Simulation summary

[r²SCAN] Na2Fe2TeSe3 (space group C2): magnetic moment = 0.00 μB per formula unit